First-principles data

formula & symmetry & system & theory & volume [Å³/atom] \\
\hline
Ca3ScMg4 & P4/mmm & - & r2SCAN & 29 \\
Cu$_2$InBSe$_4$ & I-4 & - & PET-MAD-S 1.6 (machine-learned potential) & 21 \\
As4Se3 & R-3m & at 4.5 GPa & HSE06+D3(BJ) & 20 \\